DFT results

compound & space group & functional & result \\
\hline
Hf5ZnIn4 & P4/mmm & r2SCAN meta-GGA & Hf 5d orbital occupancy per atom 3.2; normalized first moment of the occupied Hf 5d projected density of states about EF -1.81 eV; Zn 3d orbital occupancy per atom 9.9; normalized first moment of the occupied Zn 3d projected density of states about EF -7.30 eV; In 5s orbital occupancy per atom 1.0; normalized first moment of the occupied In 5s projected density of states about EF -6.39 eV \\
Fe5 Ti4 Zr1 & P4/mmm & r2SCAN meta-GGA & Zr 4d orbital occupancy per atom 3.3; normalized first moment of the occupied Zr 4d projected density of states about EF -2.20 eV; Ti 3d orbital occupancy per atom 2.9; normalized first moment of the occupied Ti 3d projected density of states about EF -1.85 eV; Fe 3d orbital occupancy per atom 6.9; normalized first moment of the occupied Fe 3d projected density of states about EF -2.04 eV \\
Ge4 Mg1 Ru1 & I4/mcm & r2SCAN meta-GGA & Ru 4d orbital occupancy per atom 7.5; normalized first moment of the occupied Ru 4d projected density of states about EF -3.24 eV; Ge 4s orbital occupancy per atom 1.5; normalized first moment of the occupied Ge 4s projected density of states about EF -8.70 eV; Ge 4p orbital occupancy per atom 2.7; normalized first moment of the occupied Ge 4p projected density of states about EF -3.98 eV \\
Al6 Ge1 W1 & Pm-3 & r2SCAN meta-GGA & Ge 4p orbital occupancy per atom 2.8; normalized first moment of the occupied Ge 4p projected density of states about EF -3.90 eV \\
Ho1 K1 O12 P4 & C2/c & r2SCAN meta-GGA & O 2p orbital occupancy per atom 5.0; O 2p-band center vs. VBM (occupied states) -2.90 eV \\
Dy11 In9 Ni4 & Cmmm & r2SCAN meta-GGA & In 5p orbital occupancy per atom 2.3; normalized first moment of the occupied In 5p projected density of states about EF -2.27 eV \\
Ba2 Bi1 Se6 U1 & P21/c & r²SCAN+rVV10 & Ba 5p orbital occupancy per atom 6.0; Ba 5p-band center vs. VBM (occupied states) -12.46 eV; Bi 6s orbital occupancy per atom 1.9; Bi 6s-band center vs. VBM (occupied states) -10.36 eV; Bi 6p orbital occupancy per atom 2.3; U 6d orbital occupancy per atom 2.7 \\
La1 Mn4 O10 Sr3 & Pm & r²SCAN+U & La 5d orbital occupancy per atom 1.2; normalized first moment of the occupied La 5d projected density of states about EF -4.69 eV; La 4f orbital occupancy per atom 0.2; normalized first moment of the occupied La 4f projected density of states about EF -3.63 eV; Mn 3d orbital occupancy per atom 5.0; normalized first moment of the occupied Mn 3d projected density of states about EF -4.61 eV \\
Ag5 Au1 Zn6 & Cmmm & r2SCAN meta-GGA & Ag 4d orbital occupancy per atom 9.9; normalized first moment of the occupied Ag 4d projected density of states about EF -5.43 eV; Au 5d orbital occupancy per atom 9.8; normalized first moment of the occupied Au 5d projected density of states about EF -5.19 eV; Zn 3d orbital occupancy per atom 10; normalized first moment of the occupied Zn 3d projected density of states about EF -7.88 eV \\
Ca2Ir2GaAl3 & Cm & r2SCAN meta-GGA & Ir 5d orbital occupancy per atom 8.4; normalized first moment of the occupied Ir 5d projected density of states about EF -2.83 eV; Ga 4s orbital occupancy per atom 1.2; normalized first moment of the occupied Ga 4s projected density of states about EF -6.62 eV; Ga 4p orbital occupancy per atom 2.4; normalized first moment of the occupied Ga 4p projected density of states about EF -2.98 eV \\
Ni1 O9 P3 & Pbcm & r²SCAN+U & Ni 3d orbital occupancy per atom 8.0; Ni 3d-band center vs. VBM (occupied states) -3.17 eV; P 3p orbital occupancy per atom 1.1; P 3p-band center vs. VBM (occupied states) -6.05 eV; O 2p orbital occupancy per atom 5.0; O 2p-band center vs. VBM (occupied states) -3.29 eV \\
Ca1 Ir1 Si1 & P4/nmm & r2SCAN meta-GGA & Ir 5d orbital occupancy per atom 8.2; normalized first moment of the occupied Ir 5d projected density of states about EF -3.63 eV; Si 3p orbital occupancy per atom 3.3; normalized first moment of the occupied Si 3p projected density of states about EF -3.70 eV \\
Ni1 P6 Rh1 & C2/m & r2SCAN meta-GGA & Ni 3d orbital occupancy per atom 8.7; normalized first moment of the occupied Ni 3d projected density of states about EF -3.46 eV; Rh 4d orbital occupancy per atom 8.1; normalized first moment of the occupied Rh 4d projected density of states about EF -4.12 eV; P 3p orbital occupancy per atom 3.4; normalized first moment of the occupied P 3p projected density of states about EF -4.98 eV \\
Ag2 Al1 Au4 Y1 & R-3m & r2SCAN meta-GGA & Al 3p orbital occupancy per atom 2.5; normalized first moment of the occupied Al 3p projected density of states about EF -4.16 eV \\
As2 Nd1 Ni2 & I4/mmm & r2SCAN meta-GGA & As 4p orbital occupancy per atom 3.7; normalized first moment of the occupied As 4p projected density of states about EF -4.65 eV \\
Ca3In2(SeO3)6 & R-3c & r2SCAN meta-GGA & In 5s orbital occupancy per atom 0.5; In 5s-band center vs. VBM (occupied states) -5.66 eV; In 5p orbital occupancy per atom 0.8; In 5p-band center vs. VBM (occupied states) -4.19 eV; Se 4p orbital occupancy per atom 2.1; Se 4p-band center vs. VBM (occupied states) -4.72 eV \\
Ba1 O5 Sr2 Zr1 & Immm & r2SCAN meta-GGA & Ba 5p orbital occupancy per atom 5.9; Ba 5p-band center vs. VBM (occupied states) -11.42 eV; Zr 4d orbital occupancy per atom 1.9; Zr 4d-band center vs. VBM (occupied states) -2.59 eV; O 2p orbital occupancy per atom 5.2; O 2p-band center vs. VBM (occupied states) -1.39 eV \\
Bi1 Cu1 Se3 & C2/m & r²SCAN+rVV10 & Bi 6s orbital occupancy per atom 2.0; normalized first moment of the occupied Bi 6s projected density of states about EF -11.06 eV; Bi 6p orbital occupancy per atom 2.3; Cu 3d orbital occupancy per atom 9.6; normalized first moment of the occupied Cu 3d projected density of states about EF -3.00 eV; Se 4p orbital occupancy per atom 4.5 \\
Ba6Zn7F26 & C2/m & r2SCAN meta-GGA & Ba 5p orbital occupancy per atom 6.0; Ba 5p-band center vs. VBM (occupied states) -9.65 eV; Zn 3d orbital occupancy per atom 10; Zn 3d-band center vs. VBM (occupied states) -3.11 eV; F 2p orbital occupancy per atom 5.8; F 2p-band center vs. VBM (occupied states) -2.56 eV \\
C10H5F4MnO2 & P-1 & r²SCAN+rVV10 & O 2p orbital occupancy per atom 4.4; O 2p-band center vs. VBM (occupied states) -6.16 eV; F 2p orbital occupancy per atom 5.2; F 2p-band center vs. VBM (occupied states) -6.48 eV \\
Bi2 Hf4 V1 & I4/mcm & r2SCAN meta-GGA & Bi 6p orbital occupancy per atom 3.7; normalized first moment of the occupied Bi 6p projected density of states about EF -2.57 eV \\
Cs1 O8 Os1 P2 & P-3 & r2SCAN meta-GGA & Cs 5p orbital occupancy per atom 6.0; Cs 5p-band center vs. VBM (occupied states) -6.20 eV; Os 5d orbital occupancy per atom 5.3; Os 5d-band center vs. VBM (occupied states) -4.61 eV; P 3p orbital occupancy per atom 1.1; P 3p-band center vs. VBM (occupied states) -6.03 eV \\
Cr1 Ga2 Mn1 Pd4 & P4/mmm & r2SCAN meta-GGA & Cr 3d orbital occupancy per atom 4.9; normalized first moment of the occupied Cr 3d projected density of states about EF -2.02 eV; Mn 3d orbital occupancy per atom 5.4; normalized first moment of the occupied Mn 3d projected density of states about EF -3.65 eV; Pd 4d orbital occupancy per atom 9.3; normalized first moment of the occupied Pd 4d projected density of states about EF -3.83 eV \\
Cu1 K3 O3 & P-1 & r2SCAN meta-GGA & K 3p orbital occupancy per atom 5.9; K 3p-band center vs. VBM (occupied states) -12.97 eV; Cu 3d orbital occupancy per atom 9.0; Cu 3d-band center vs. VBM (occupied states) -2.99 eV; O 2p orbital occupancy per atom 5.1; O 2p-band center vs. VBM (occupied states) -1.60 eV \\